DFT results

HSE06 predicts that Sc5Co4Ni in P4/mmm (+1.6% uniaxial strain along [100]) (remark: doubtful: the cells may be in different spin or electronic states, so their differences needn't come from the stated change) has a net moment of 0.14 μB/atom.

HSE06 gives Mo2ScO6 in No. 14 a net moment of 0.00 μB/atom.

r2SCAN+U gives PtNi2GeO6 in No. 146 a net moment of 0.00 μB/atom.

r2SCAN+rVV10 predicts that C6H4N2O7U in C2 has a net moment of 0.00 μB/atom.

r2SCAN+rVV10 gives C30H24CoN4O8 in No. 2 a net moment of 0.04 μB/atom.

optPBE-vdW gives MnCoSi in Pnma a net moment of 1.05 μB/atom.

r2SCAN+rVV10 predicts that Sc3LaTe6 in No. 14 has a net moment of 0.00 μB/atom.

r2SCAN gives Ti5Hf in No. 71 a net moment of 0.00 μB/atom.

r2SCAN+U predicts that AlMn2YSr2O7 in No. 46 has a net moment of 0.00 μB/atom.

HSE06 predicts that ordered Mg0.5Cd0.5SiAs2 in No. 82 has a net moment of 0.00 μB/atom.

r2SCAN+rVV10 gives C5H11GdO8 in No. 11 a net moment of 0.28 μB/atom.

r2SCAN predicts that CuMnNbS4 in Imma has a net moment of 0.00 μB/atom.

r2SCAN+U gives MnTbO3 in No. 62 (remark: 4f moments left out) a net moment of 0.80 μB/atom.

r2SCAN+U predicts that FeCoMg30O32 in No. 123 has a net moment of 0.02 μB/atom.

r2SCAN predicts that AuPd6Ni in No. 123 has a net moment of 0.35 μB/atom.

r2SCAN gives NiSrAs2 in No. 63 a net moment of 0.00 μB/atom.